When SrZrPt2 (space group P4/mmm, tetragonal) is calculated with DFT-HSE06, the DOS within ~0.2 eV of EF is 0.495 states/eV per atom, the arithmetic mean of the Voigt and Reuss shear moduli is 39.97 GPa, the isotropic Young's modulus in the Voigt–Reuss–Hill (VRH) scheme is 104.8 GPa, the elastic stiffness constant C11 is 163.0 GPa, the elastic stiffness constant C12 is 72.78 GPa and the elastic stiffness constant C13 is 49.40 GPa.

We ran DFT-r2SCAN on Ti5Mn4In (space group P4/mmm, tetragonal) and found that its volume per atom is 15 Å³/atom.

When Sc2HfSe4 (space group Cmmm, orthorhombic) is calculated with DFT-r2SCAN, the reflectance (λ = 450 nm) is 28 %, the reflectance (λ = 550 nm) is 19 %, the reflectance (λ = 633 nm) is 10 % and the reflectance (λ = 650 nm) is 10 %.

When LaRuGe3 (space group I4mm, tetragonal) is calculated with DFT-r2SCAN, the absorption cross section per unit volume of a small sphere in water from 400 to 700 nm is 14 μm²/μm³ and the absorption cross section per unit volume of a small sphere in water from 700 to 1350 nm is 4.4 μm²/μm³.

When C12H18N2Zn (space group P-1, triclinic) is calculated with DFT-HSE06, the calculated electronic band gap is 3.4 eV.

When AlTe (space group Fm-3m, cubic) is calculated with DFT-r2SCAN, the DOS within ~0.2 eV of EF is 0.443 states/eV per atom and the average electron speed at the Fermi level is 9.716 10⁵ m/s.

When Rb3K3Cd6As4P2 (space group C2/m, monoclinic) is calculated with DFT (LDA) (remark: doubtful: it includes the strain energy of another functional's geometry), the E_mix (ref. RbKCd2P2 and RbKCd2As2, both P-3m1) is 0.619 meV per atom.

We ran DFT-r2SCAN on Fe3CoP2 (space group Pmc2_1, orthorhombic) and found that its magnetisation μ0M is 0.90 T and its spin polarization at the Fermi level is -26 %.

We ran DFT-r2SCAN on Y2Pd3PtAl2 (space group P3m1, trigonal) and found that its (ρλ)_max (worst transport axis) is 19.0 ×10⁻¹⁶ Ω m².

When Rb2Pu3Se6 (space group C2/m, monoclinic) is calculated with r2SCAN+rVV10, the magnetisation μ0M is 0.44 T and the spin polarization at the Fermi level is 100 %.

When ScLaCuGa (space group F-43m, cubic) is calculated with rVV10, the calculated electronic band gap is 0.0 eV.

When the (100) surface of SrIrSi (space group P4/nmm) (6.1 Å film) is calculated with HSEsol, the DOS within ~0.2 eV of EF is 0.271 states/eV per atom.